{"formula": "Mg₄ZnSe₅", "sg": "R3m", "case": "temperature: 300, grain: 1, mass of: Se, mass: 127.6", "xc": "Boltzmann equation in r2SCAN+rVV10, with Se's mass set to 127.6", "Tr(κph)/3 at T = 300 K from the phonon Boltzmann equation at the r2SCAN level, with one atomic species assigned a different mass [W/mK]": 13.02, "largest eigenvalue of κ_lat (r2SCAN, phonon BTE, T = 300 K, one element's mass altered) [W/mK]": 13.85, "lowest directional κL at 300 K (r2SCAN, phonon BTE, mass of one element altered) [W/mK]": 11.34, "lattice thermal conductivity anisotropy κ_max/κ_min at 300 K with one element's mass changed (BTE, r2SCAN)": 1.22, "mean phonon thermal conductivity of the isotopically pure crystal at 300 K from the Boltzmann transport equation in r2SCAN, with the mass of one element altered [W/mK]": 14.00, "mean phonon Γ/ω at 300 K (r2SCAN BTE, atomic mass of one species altered) [%]": 0.75}
{"formula": "GaAlF₆", "sg": "R3̄", "case": "temperature: 300, grain: 20, mass of: Ga, mass: 27.0", "xc": "Boltzmann equation in r2SCAN, with Ga's mass set to 27", "Tr(κph)/3 at T = 300 K from the phonon Boltzmann equation at the r2SCAN level, with one atomic species assigned a different mass [W/mK]": 14.74, "largest eigenvalue of κ_lat (r2SCAN, phonon BTE, T = 300 K, one element's mass altered) [W/mK]": 18.64, "lowest directional κL at 300 K (r2SCAN, phonon BTE, mass of one element altered) [W/mK]": 12.79, "lattice thermal conductivity anisotropy κ_max/κ_min at 300 K with one element's mass changed (BTE, r2SCAN)": 1.46, "mean phonon thermal conductivity of the isotopically pure crystal at 300 K from the Boltzmann transport equation in r2SCAN, with the mass of one element altered [W/mK]": 14.75, "mean phonon Γ/ω at 300 K (r2SCAN BTE, atomic mass of one species altered) [%]": 1.25}